Computed values

HSE06 with r2SCAN's spin-orbit shift predicts that the 2D heterostructure GaS/BiBrTe has a theoretical upper sheet's gap of 3.30 eV.